CGe₄Sn in P3m1 by HSE06 (remark: without LO-TO splitting) → top optical phonon 635 cm-1
single-layer GaSe/TiN (110) interface by r2SCAN+rVV10 (remark: the sheet didn't stay whole) → unrelaxed work of separation 1.52 J/m², spacing 2.61 Å, work function of the contact 3.08 eV, change of vacuum level on adding the sheet 1.16 eV
HgZnS₂ (mercury zinc sulfide) in P-4m2, (100) slab, ZnS termination above HgS, from the bulk band edges by HSE06 → surface electron affinity 4.6 eV
DyTiSi (dysprosium titanium silicide) in P4/nmm by r2SCAN → volume 21 Å³/atom
MgPdAu6 in Fmmm by r2SCAN → quadrupole coupling size (Pd) 78.9 MHz, highest NQR line (Pd) 23.0 MHz
Mg3Au2In in P4/mmm by r2SCAN → mean Bader basin volume (Mg) 6.2 Å³, mean Bader basin volume (Au) 31.2 Å³, mean Bader basin volume (In) 34.5 Å³
MnCu2SO6 in R3 by PBEsol (remark: doubtful) → net moment 0.3 μB/atom
ZrMo₃S₈ (zirconium molybdenum sulfide) in Imm2, under biaxial strain of -1% in the (010) plane by GFN1-xTB (tight binding) (remark: doubtful: it relaxed to a cell whose proportions differ from the given one's by over 8%) → energy relative to the unstrained cell 2.024 meV/atom, mean in-plane stress, positive in tension -1.789 GPa
Ni6As in P4/mmm by r2SCAN → largest spin moment within a sphere 0.99 μB
Pd₂ZnAl₆ intermetallic in C2/m by r2SCAN → volume 15 Å³/atom
RbRuF₆ (rubidium ruthenium fluoride), slab cut parallel to the (11-20) plane, slab thickness of about 8 Å by HSE06 → calculated band gap 3.8 eV
F₄H₂Mg₃O₂ in Pnnm by r2SCAN with spin–orbit coupling → r2SCAN gap with the coupling 6.65 eV